## Pt₃PbBi₂ (#166)
r2SCAN+rVV10 results
volume of the unit cell (hexagonal axes): 457.6 Å³
number of atoms in the cell: 18
volume per atom: 25.42 Å³

## β1-trinickel silicide
MS-PBEl results
conventional cell volume (Z = 1): 41.51 Å³

## TiMoC (#156)
revPBE results
unit cell volume (3 atoms): 38.35 Å³

## CuBe₂BS₄ (#26)
r²SCAN results
volume of the unit cell: 457.0 Å³
number of atoms in the cell: 32

## Al₂Ga₂P₂AsSb (#25)
HSE06 results
volume of the unit cell: 184.3 Å³
number of formula units Z: 1

## Cd2OS (Cmc21)
PBEsol results
volume of the conventional unit cell (Z = 4): 297.7 Å³

## NaMg₉Ag₂ (#141)
r²SCAN results
unit cell volume (Z = 4): 1111 Å³

## Gd₃BiO₆ (#166)
r²SCAN results
volume of the conventional unit cell (hexagonal axes): 874.2 Å³
number of atoms in the cell: 60

## V₅Ir (#65)
r2SCAN+SOC results
volume of the conventional unit cell: 158.9 Å³
number of formula units Z: 2
volume per atom: 13.24 Å³

## η2-AlCu (C2/m)
EAM (force field) results
unit cell volume (Z = 10): 268.8 Å³
volume per atom: 13.44 Å³

## PbHgS₂ (#115)
PBEsol results
unit cell volume (Z = 1): 119.5 Å³

## KZnP (P-6m2)
r2SCAN+D3(BJ)+SOC results
unit cell volume: 71.01 Å³
number of formula units Z: 1
volume per atom: 23.67 Å³

## YZnGaO₄ (#157)
r²SCAN results
cell volume V: 514.5 Å³
number of atoms in the cell: 42

## O'3-NaNiO2 (C2/m)
AM05 results
unit cell volume (Z = 2): 79.20 Å³
volume per atom: 9.900 Å³

## LiBeP (P4/nmm)
r²SCAN results
unit cell volume (Z = 2): 78.30 Å³

## Hf₃NbC₄ (#221)
PET-OMat-S (machine-learned potential) results
volume of the conventional unit cell (8 atoms): 97.74 Å³

## TlPF₆ (thallium(I) hexafluorophosphate) (#166)
LDA results
unit cell volume (hexagonal axes, 24 atoms): 319.4 Å³

## L12 ZrRh₃
B3LYP results
volume of the unit cell (4 atoms): 62.56 Å³

## CdZn4SSe4 (Imm2)
PBEsol results
cell volume V: 456.2 Å³
number of formula units Z: 2

## PdAlO₂ (#166)
PBEsol results
unit-cell volume (hexagonal axes, 12 atoms): 123.7 Å³
volume per atom: 10.31 Å³

## SAt (#2)
r2SCAN+D3(BJ) results
volume of the conventional unit cell (4 atoms): 152.8 Å³

## Ta₂W₃C₂N₃ (#156)
r²SCAN results
cell volume V (10 atoms): 106.1 Å³
volume per atom: 10.61 Å³

## ordered Nb₀.₇₅Ta₀.₂₅N (#221)
PBE results
volume of the conventional unit cell: 86.26 Å³
number of atoms in the cell: 8

## Sn₄SeTe₃ (#166)
PET-MAD-S 1.6 (machine-learned potential) results
cell volume V (hexagonal axes): 749.6 Å³
number of formula units Z: 3

## In₂Al₂P₃Sb (#8)
r2SCAN+SOC results
volume of the unit cell: 398.2 Å³
number of formula units Z: 2

## WN2 (P63/mmc)
SevenNet-0 (machine-learned potential) results
unit cell volume: 58.34 Å³
number of atoms in the cell: 6

## PtSn4 (Ccce)
revPBE results
unit-cell volume: 512.4 Å³
number of formula units Z: 4

## TiAgInSn (#47)
vdW-DF-cx results
volume of the unit cell (Z = 1): 76.75 Å³

## ZrRuO₄ (#109)
HSE06 results
cell volume: 279.6 Å³
number of atoms in the cell: 24

## La₃PdAlS₇ (#173)
r²SCAN results
unit cell volume (24 atoms): 545.8 Å³

## Ba₂Sb₂O₇ (#74)
r²SCAN results
conventional cell volume: 652.1 Å³
number of formula units Z: 4
volume per atom: 14.82 Å³

## Ra(OH)At·4H₂O (#2)
r2SCAN+rVV10 results
volume of the conventional unit cell (Z = 2): 408.6 Å³